Na4Al3Ge3O12I sodalite
functional: r2SCAN
CV at 50 K: 87 J/(mol K)
CV at 100 K: 200 J/(mol K)
CV at 200 K: 340 J/(mol K)
CV at 298 K: 421 J/(mol K)
CV at 600 K: 520 J/(mol K)
CV at 1000 K: 552 J/(mol K)

Li3RhPa2Se6 (C2/m, no. 12)
functional: r2SCAN
formation energy relative to the convex hull: 41 meV atom⁻¹
cohesive energy per atom: 4.57 eV per atom
density of states at the Fermi level: 0.33 per eV per atom
unenhanced Sommerfeld coefficient γ: 9.4 mJ/(mol K²)
calculated density: 6.90 g/cc
formation energy per atom including spin-orbit coupling: -1.402 eV per atom

amorphous Hf–Al–Sc–O–N (24.6 at.% Hf, 10.2 at.% Al, 6.1 at.% Sc, 29.5 at.% O and 29.5 at.% N)
functional: r2SCAN+rVV10
remark: a learned potential made the glass
vibrational entropy at 300 K: 2.25 k_B per atom
energy of zero-point motion: 73.2 meV atom⁻¹

Mn2IrTe6 (P-31m, no. 162)
functional: r2SCAN+rVV10
formation energy relative to the convex hull: 34 meV atom⁻¹
cohesive energy per atom: 3.64 eV per atom
density of states at the Fermi level: 0.27 per eV per atom
unenhanced Sommerfeld coefficient γ: 5.76 mJ/(mol K²)
calculated density: 7.64 g/cc
formation energy per atom including spin-orbit coupling: -0.351 eV per atom

La3PtGa10 (Pmmm)
functional: r2SCAN
formation energy relative to the convex hull: 0.0 meV atom⁻¹
cohesive energy per atom: 4.02 eV per atom
density of states at the Fermi level: 0.30 per eV per atom
unenhanced Sommerfeld coefficient γ: 9.8 mJ/(mol K²)
calculated density: 7.39 g/cc
formation energy per atom including spin-orbit coupling: -0.741 eV per atom

SrPdPuS3 (P2_1/m, no. 11)
functional: r2SCAN
formation energy relative to the convex hull: 73 meV atom⁻¹
cohesive energy per atom: 4.75 eV per atom
density of states at the Fermi level: 0.48 per eV per atom
unenhanced Sommerfeld coefficient γ: 6.84 mJ/(mol K²)
calculated density: 6.30 g/cc
formation energy per atom including spin-orbit coupling: -1.739 eV per atom

Al2SiTe (I-42d, no. 122)
functional: r2SCAN+rVV10
vibrational entropy at 50 K: 12.4 J/(mol K)
vibrational entropy at 100 K: 37.2 J/(mol K)
vibrational entropy at 200 K: 81.2 J/(mol K)
vibrational entropy at 298 K: 114.0 J/(mol K)
vibrational entropy at 600 K: 178.8 J/(mol K)
vibrational entropy at 1000 K: 228.8 J/(mol K)

Cr3Ni2Rh6 (P-1, no. 2)
functional: r2SCAN
formation energy relative to the convex hull: 72 meV atom⁻¹
cohesive energy per atom: 4.82 eV per atom
density of states at the Fermi level: 1.00 per eV per atom
unenhanced Sommerfeld coefficient γ: 26.1 mJ/(mol K²)
calculated density: 10.3 g/cc

Sr2RhAl3 (P6_3/mmc, no. 194)
functional: r2SCAN
formation energy relative to the convex hull: 89 meV atom⁻¹
cohesive energy per atom: 3.77 eV per atom
density of states at the Fermi level: 0.50 per eV per atom
unenhanced Sommerfeld coefficient γ: 7.08 mJ/(mol K²)
calculated density: 4.51 g/cc

Zr5Al2Te2 (Cmce, no. 64)
functional: r2SCAN
formation energy relative to the convex hull: 0.0 meV atom⁻¹
cohesive energy per atom: 5.23 eV per atom
density of states at the Fermi level: 0.42 per eV per atom
unenhanced Sommerfeld coefficient γ: 9.00 mJ/(mol K²)
calculated density: 6.44 g/cc
formation energy per atom including spin-orbit coupling: -0.758 eV per atom

Co3Si (Pm-3m, no. 221)
functional: PBEsol+DMFT
electronic heat capacity coefficient: 31.520 mJ/(mol K²)

Cr2(PO4)(P2O7) (C2/c)
functional: r2SCAN+U
CV at 50 K: 26 J/(mol K)
CV at 100 K: 85 J/(mol K)
CV at 200 K: 187 J/(mol K)
CV at 298 K: 251 J/(mol K)
CV at 600 K: 342 J/(mol K)
CV at 1000 K: 376 J/(mol K)